First-principles data

Rh2Al3 [I4/mmm]; r2SCAN+SOC; volume of the conventional unit cell (10 atoms): 137.1 Å³
AgI₄In [I-4, #82]; HSE06; volume of the conventional unit cell: 557.9 Å³; number of atoms in the cell: 12
Ca2RhPtP2 [Pmc21]; r2SCAN; volume of the conventional unit cell: 233.8 Å³; number of atoms in the cell: 12
2H-GaSb; PBEsol; volume of the conventional unit cell (Z = 2): 114.0 Å³
CV₂ [P-3m1, #164]; HISS; volume of the conventional unit cell (Z = 1): 30.90 Å³
B₂O₃Ti₅ [Cmmm, #65]; r2SCAN; volume of the conventional unit cell: 200.6 Å³; number of formula units Z: 2; volume per atom: 10.03 Å³
Ir₄MgY [F-43m, #216]; HSE12s; volume of the conventional unit cell (24 atoms): 404.6 Å³
NbMoSi4C6 [P3m1]; HSE06; volume of the conventional unit cell (12 atoms): 135.7 Å³
LaNi2B2 [I4/mmm]; r2SCAN; volume of the conventional unit cell: 134.6 Å³; number of formula units Z: 2
GePtTi [P-6m2, #187]; AM05; volume of the conventional unit cell: 44.95 Å³; number of formula units Z: 1; volume per atom: 14.98 Å³
scrutinyite-type O₂Sn; MACE-MPA-0 (machine-learned potential); volume of the conventional unit cell: 147.4 Å³; number of formula units Z: 4
Ge₂SiSn [P-4m2, #115]; vdW-DF-cx; volume of the conventional unit cell: 102.3 Å³; number of atoms in the cell: 4
delta-GaSe [P63mc]; PET-OMat-S+D3(BJ) (machine-learned potential); volume of the conventional unit cell (16 atoms): 392.6 Å³
BiSeBr [P3m1]; HSE06+D3; volume of the conventional unit cell: 96.94 Å³; number of formula units Z: 1; volume per atom: 32.31 Å³
MoNi2Si3 [Pmc21]; r2SCAN; volume of the conventional unit cell (12 atoms): 153.4 Å³; volume per atom: 12.78 Å³
YGa4AlN6 [P3m1]; PET-OMAD-S (machine-learned potential); volume of the conventional unit cell: 146.5 Å³; number of formula units Z: 1
Cl₄I₂TeTl₂ [I4/m, #87]; PET-OMat-S (machine-learned potential); volume of the conventional unit cell (18 atoms): 654.0 Å³; volume per atom: 36.33 Å³
Ir₂Ti [Pnma, #62]; PBE; volume of the conventional unit cell: 177.7 Å³; number of atoms in the cell: 12; volume per atom: 14.81 Å³
CaF₆Mo [Fm-3m, #225]; PBEsol; volume of the conventional unit cell: 589.4 Å³; number of atoms in the cell: 32
Pb2Ga2S5 [I-4m2]; r2SCAN; volume of the conventional unit cell: 419.4 Å³; number of formula units Z: 2
KZrSe2F [P21/m]; r2SCAN+rVV10; volume of the conventional unit cell (Z = 2): 247.7 Å³
AlCu₂InO₄ [P-3m1, #164]; PBEsol; volume of the conventional unit cell: 94.36 Å³; number of atoms in the cell: 8
CoPd3 [P63/mmc]; r2SCAN; volume of the conventional unit cell (Z = 2): 113.4 Å³
Ca₂FeMnSi₂ [P-4m2, #115]; SevenNet-0 (machine-learned potential); volume of the conventional unit cell (6 atoms): 117.0 Å³; volume per atom: 19.49 Å³